[r2SCAN+rVV10] AgBiSnTe3 [P2_1/m, #11] (remark: has imaginary modes): phonon ω_min (imaginary modes negative) = -36 1/cm, highest phonon frequency ω_max = 142 1/cm
[DFT-r2SCAN] La2Ga4O9 [Pbam, #55] (remark: has imaginary modes): phonon ω_min (imaginary modes negative) = -165 1/cm, highest phonon frequency ω_max = 904 1/cm, highest long-wavelength LO phonon frequency ωLO = 904 1/cm
[r2SCAN+rVV10] Sr2InTeS5 [Cmc2_1, #36] (remark: has imaginary modes): phonon ω_min (imaginary modes negative) = -102 1/cm, highest phonon frequency ω_max = 347 1/cm
[r2SCAN+rVV10] KCdZnCl5 [C2/c, #15] (remark: has imaginary modes): phonon ω_min (imaginary modes negative) = -27 1/cm, highest phonon frequency ω_max = 329 1/cm